First-principles data

- cadmium tetraphosphide in P2<sub>1</sub>/c, temperature: 300: Boltzmann equation in r2SCAN+rVV10 mean lattice thermal conductivity in r2SCAN with dispersion forces at 300 K 1.23 W/(m K), lattice thermal conductivity in its worst direction at 300 K by the Boltzmann equation in r2SCAN 0.82 W/(m K), ratio of the best direction's lattice thermal conductivity to the worst's at 300 K by the Boltzmann equation in r2SCAN 1.86, mean width of the phonons, as a share of their frequency, at 300 K by the Boltzmann equation in r2SCAN 5.2 %, share of the lattice thermal conductivity that is tunnelling between modes at 300 K by the Boltzmann equation in r2SCAN 11 %
- orthorhombic MgSiN2 in Pna21, temperature: 300: Boltzmann equation in r2SCAN+rVV10 mean lattice thermal conductivity in r2SCAN with dispersion forces at 300 K 59.3 W/(m K), lattice thermal conductivity in its worst direction at 300 K by the Boltzmann equation in r2SCAN 55.11 W/(m K), ratio of the best direction's lattice thermal conductivity to the worst's at 300 K by the Boltzmann equation in r2SCAN 1.14, mean width of the phonons, as a share of their frequency, at 300 K by the Boltzmann equation in r2SCAN 0.4 %, share of the lattice thermal conductivity that is tunnelling between modes at 300 K by the Boltzmann equation in r2SCAN 1 %; vs experiment: thermal conductivity = 23 W/(m K) (ceramic, 300 K)
- SrCd<sub>2</sub>As<sub>2</sub> in P-3m1: Boltzmann equation in r2SCAN+rVV10 mean lattice thermal conductivity in r2SCAN with dispersion forces at 300 K 3.24 W/(m K)